DFT results

- trigonal barium strontium bromide BaSr₂Br₆ (P3̄1m): r²SCAN conventional cell volume (9 atoms) 363.7 Å³
- orthorhombic potassium chromium manganese phosphide K₃CrMn₂P₃ (Pmmn): r²SCAN conventional cell volume 407.9 Å³, number of formula units Z 2
- tetragonal molybdenum aluminum silicide MoAlSi (P4/nmm): r²SCAN conventional cell volume 85.92 Å³, number of formula units Z 2, volume per atom 14.32 Å³
- tetragonal Cd₄MnTeSe₄ (I4̄): r2SCAN+rVV10 conventional cell volume 575.0 Å³, number of formula units Z 2
- hexagonal-diamond germanium: MACE-MPA-0+D3(BJ) (machine-learned potential) conventional cell volume (4 atoms) 91.93 Å³
- A15 W₃Si: vdW-DF3-opt1 conventional cell volume 118.7 Å³, number of formula units Z 2, volume per atom 14.84 Å³
- SrZn3Al (I4mm): HSE conventional cell volume (10 atoms) 212.4 Å³, volume per atom 21.24 Å³
- monoclinic Hg₂GeSe₄ (C2): PET-OMat-S (machine-learned potential) conventional cell volume 396.8 Å³, number of atoms in the cell 14, volume per atom 28.34 Å³
- AgCuMgSiTe3Se (P1): r2SCAN+rVV10 conventional cell volume (Z = 1) 219.2 Å³
- hexagonal V₆Ge₂B (P6̄2m): r²SCAN conventional cell volume 114.8 Å³, number of formula units Z 1
- In3Al2N5 (R-3m): GGA-PBEsol conventional cell volume (hexagonal axes) 325.6 Å³, number of formula units Z 3
- tetragonal tin mercury sulfide SnHg₃S₄ (I4̄2m): PET-OMAD-S (machine-learned potential) conventional cell volume (16 atoms) 433.8 Å³